DFT results

At the HSE06 hybrid DFT level, a C_Si center in O63.64La18.18Si18.18 glass (remark: this method failed its lab check; a learned potential made the glass) shows a standard deviation over sites of the transition level above valence band (0/-1) of 0.54 eV, a standard deviation over sites of the transition level above valence band (-1/-2) of 0.43 eV and a standard deviation over sites of the transition level above valence band (0/-2) of 0.42 eV.